DFT results

We ran GGA-PBE on Ni4Ga3Al in R3 and found that its ρ is 7.74 g cm⁻³, its decomposition energy (negative if stable) is 6 meV per atom, its cohesive energy (E_coh) is 4.25 eV atom⁻¹ and its N(E_F) is 0.36 per eV per atom.